Computed values

formula, symmetry, functional, result
cubic carbon diselenide (CSe₂), "Pa3̄, No. 205", vdW-DF2, unit cell volume 398.0 Å³; number of formula units Z 4
monoclinic Hg₂TiSe₄, "C2, No. 5", r²SCAN, unit cell volume (Z = 2) 392.8 Å³
purple plague (AuAl₂), -, r²SCAN, unit cell volume 216.5 Å³; number of formula units Z 4
B11 TiAg, "P4/nmm, No. 129", "PET-MAD (a learned potential that was trained on r2SCAN), at its own relaxed structure and not DFT's", unit cell volume (4 atoms) 68.92 Å³
Mn5Al2, R-3m, SevenNet-0 (machine-learned potential), "unit cell volume (hexagonal axes, Z = 3) 249.3 Å³"
CdHg3Te3Se, Cm, Stillinger-Weber (force field), unit cell volume (16 atoms) 516.1 Å³; volume per atom 32.26 Å³
CsCl-type CaHg, -, revTPSS, unit cell volume (2 atoms) 52.58 Å³; volume per atom 26.29 Å³
WN, Pnma, PBEsol, unit cell volume (Z = 4) 79.61 Å³
hexagonal Li₃AgGa₂Al₃, "P6̄2m, No. 189", r2SCAN+rVV10, unit cell volume 142.6 Å³; number of atoms in the cell 9; volume per atom 15.85 Å³
CsGeTeS2, P1, optB88-vdW, unit cell volume (10 atoms) 346.5 Å³
monoclinic Rb₂Co₂PaO₆, "Cm, No. 8", r2SCAN+U, unit cell volume (Z = 2) 386.5 Å³
hexagonal KZnSb, "P6₃/mmc, No. 194", PBE, unit cell volume (Z = 2) 194.2 Å³
cubic ordered Ga₀.₂₅Al₀.₇₅P, "P4̄3m, No. 215", r²SCAN, unit cell volume (8 atoms) 164.0 Å³
orthorhombic HfZr₂C, "Cmmm, No. 65", MACE-MPA-0 (machine-learned potential), unit cell volume (Z = 2) 147.3 Å³
tetragonal Ag₂CdGeS₄, "I4̄, No. 82", MACE-MPA-0 (machine-learned potential), unit cell volume 380.7 Å³; number of atoms in the cell 16; volume per atom 23.79 Å³
Pb2SnF6, P21/m, r2SCAN+rVV10, unit cell volume 294.3 Å³; number of formula units Z 2